Compound, Space group, Method, Result
PtRh5S8, No. 216, DFT (r2SCAN), formation energy relative to the convex hull 78 meV per atom; E_coh 4.57 eV per atom; DOS at the Fermi level 0.54 per eV per atom; bare linear specific-heat coefficient γ_b 17.8 mJ/(mol K²); density ρ 6.74 g/cc; formation energy per atom including spin-orbit coupling -0.531 eV per atom
Cr2RuIr5, Amm2, DFT (r2SCAN), formation energy relative to the convex hull 26 meV per atom; E_coh 6.30 eV per atom; DOS at the Fermi level 0.73 per eV per atom; bare linear specific-heat coefficient γ_b 13.84 mJ/(mol K²); density ρ 17.78 g/cc; formation energy per atom including spin-orbit coupling -0.196 eV per atom
Rh2SnSb, Pmc21, DFT (r2SCAN), formation energy relative to the convex hull 0.0 meV per atom; E_coh 4.73 eV per atom; DOS at the Fermi level 0.17 per eV per atom; bare linear specific-heat coefficient γ_b 1.64 mJ/(mol K²); density ρ 9.99 g/cc; formation energy per atom including spin-orbit coupling -0.550 eV per atom
Y3FeIn2Al3, P-62m, DFT (r2SCAN), formation energy relative to the convex hull 69 meV per atom; E_coh 4.09 eV per atom; DOS at the Fermi level 0.28 per eV per atom; bare linear specific-heat coefficient γ_b 5.94 mJ/(mol K²); density ρ 5.37 g/cc
Cr5B2As, No. 140, DFT (r2SCAN), formation energy relative to the convex hull 107 meV per atom; E_coh 4.29 eV per atom; DOS at the Fermi level 0.58 per eV per atom; bare linear specific-heat coefficient γ_b 10.88 mJ/(mol K²); density ρ 6.76 g/cc
YMn2C2, Fddd, DFT (r2SCAN), formation energy relative to the convex hull 69 meV per atom; E_coh 5.39 eV per atom; DOS at the Fermi level 0.40 per eV per atom; bare linear specific-heat coefficient γ_b 4.75 mJ/(mol K²); density ρ 6.21 g/cc
NaMo2O2Cl6, No. 12, r2SCAN+U+rVV10, formation energy relative to the convex hull 24 meV per atom; DOS at the Fermi level 0.22 per eV per atom; bare linear specific-heat coefficient γ_b 5.8 mJ/(mol K²); density ρ 3.29 g/cc
Ta4CoAs, P4/mcc, DFT (r2SCAN), formation energy relative to the convex hull 74 meV per atom; E_coh 6.88 eV per atom; DOS at the Fermi level 0.39 per eV per atom; bare linear specific-heat coefficient γ_b 5.46 mJ/(mol K²); density ρ 14.73 g/cc; formation energy per atom including spin-orbit coupling -0.319 eV per atom